{"compound": "CoAg2Al", "space_group": "#156", "method": "DFT-PBE", "remark": "doubtful; another spin order may be lower", "total magnetic moment per formula unit [μB]": 1.06}
{"compound": "hexagonal Mn3Sn", "space_group": "P63/mmc", "method": "WC", "remark": "other calculations of this phase find no net moment", "total magnetic moment [μB/formula unit]": 9.64}